Calculated properties

PET-OMAD-S (machine-learned potential) gives Ti3Au2Ga (space group P4/mmm) (remark: without LO-TO splitting) a top optical phonon of 261 cm⁻¹.
PET-OMat-S+D3(BJ) (machine-learned potential) predicts that Bi3AsS3Te3 (space group Pm) (remark: without LO-TO splitting) has a top optical phonon of 240 cm⁻¹.
DFT-PBEsol predicts that Pt2Si (space group Fm-3m) (remark: without LO-TO splitting) has a top optical phonon of 338 cm⁻¹.
DFT-r2SCAN gives Sc2InN3 (space group P-3m1) (at a pressure of 8 GPa) (remark: without LO-TO splitting) a top optical phonon of 659 cm⁻¹.
r²SCANh predicts that CdZn2S3 (space group Cc) (remark: without LO-TO splitting) has a top optical phonon of 330 cm⁻¹.
MACE-MPA-0 (machine-learned potential) predicts that MgScNi4 (space group F-43m) (remark: without LO-TO splitting) has a top optical phonon of 280 cm⁻¹.
PET-OMat-S (machine-learned potential) gives RbZn4P2As (space group P4/mmm) (remark: without LO-TO splitting) a top optical phonon of 301 cm⁻¹.
DFT (LDA) gives ordered In0.5Al0.5BP2 (space group Pmm2) (remark: without LO-TO splitting) a top optical phonon of 660 cm⁻¹.
DFT-PBEsol predicts that In5GaAs2Sb4 (space group C2) (remark: without LO-TO splitting) has a top optical phonon of 214 cm⁻¹.
PET-MAD-S 1.6 (machine-learned potential) gives Cr2Co (space group Fd-3m) ((111) biaxial strain, ε = -0.5%) (remark: without LO-TO splitting) a top optical phonon of 415 cm⁻¹.
SevenNet-0 (machine-learned potential) gives Ru2Cu2Zn3Cd (space group Fmmm) (remark: without LO-TO splitting) a top optical phonon of 235 cm⁻¹.
DFT-r2SCAN gives GeO2 (space group C2) (remark: without LO-TO splitting) a top optical phonon of 972 cm⁻¹. Experiment gives GeO2 (rutile, P42/mnm) a highest zone-centre phonon of 870 cm⁻¹ (B2g Raman).